- Sr₂InAlSe₅ (space group No. 36): r2SCAN+rVV10 density of states effective mass for electrons 0.33 m0, conduction band effective density of states Nc at 300 K 4.7e+18 cm^-3, ΔE to next CB 0.27 eV, hole effective mass mh* 1.8 m0, valence band DOS mass 2.7 m0, valence band effective density of states Nv at 300 K 1.1e+20 cm^-3
- Tb₃CrSe₆ (space group No. 58): r2SCAN shifted to the HSE06 gap n(0) 3.06, clamped-ion dielectric permittivity ε(∞) 9.34, index of refraction at 589 nm 3.46, birefringence in the long-wavelength limit 0.082, birefringence Δn at 589 nm 0.230, energy at which direct absorption first reaches 1 per micrometre 1.42 eV
- Ti2IrAl (space group F-43m): r²SCAN N(EF) with SOC 0.55 per eV per atom, spin-orbit-corrected cohesive energy E_coh 5.60 eV atom⁻¹
- RbLuO2 (space group P63/mmc): r²SCAN mn* parallel to the (001) plane 0.55 m0, me*[001] 0.66 m0
- Cu3Si (space group Pmmn): the learned potential PET-MAD, at its own relaxed structure and not DFT's MLIP-relaxed volume 11.60 A^3/atom, E_f (MLIP energies, MLIP-relaxed geometries) -0.077 eV atom⁻¹, ΔE_MLIP vs. competing phases (all phases MLIP-relaxed) 1 meV atom⁻¹ [experiment: Cu3Si (phase not stated): formation enthalpy -13.6 kJ/mol]
- RbI₄Br (space group No. 2): r2SCAN+rVV10 I–I nearest-neighbor distance 2.81 Å, dNN(I–Br) 2.88 Å, dNN(Rb–Br) 3.40 Å
- CsAgCeCl₆ (space group No. 163): r2SCAN+rVV10 mean atomic volume 35.1 A^3/atom
- SrY₂TiN₄ (space group No. 63): r²SCAN c-axis hole mass mh,c 0.56 m0, hole effective mass along the b axis 0.77 m0, a-axis hole mass mh,a 1.6 m0
- Li₃Al₂Ge₃ (space group No. 193): r²SCAN bandwidth of hyperbolic dispersion 0.00 eV, metric chroma (C*) 2, L* value 83, colour coordinate a* -1, CIE b* -2, lowest of the three principal plasma energies 3.31 eV
- Li₈CdTl₃ (space group No. 8): r²SCAN Li–Li nearest-neighbor distance 2.79 Å, dNN(Li–Tl) 2.79 Å, dNN(Li–Cd) 2.83 Å
- BaCaMgAsP (space group No. 36), n-type conduction: HSE06 with spin–orbit coupling max. power factor/τ (T = 300 K) 3.6 ×10¹⁰ W/(m K² s), max. power factor/τ (T = 600 K) 12 ×10¹⁰ W/(m K² s), max. power factor/τ (T = 900 K) 25 ×10¹⁰ W/(m K² s)
- Pt₅Zn₂AlSi₇ (space group No. 160): r²SCAN bulk modulus 156 GPa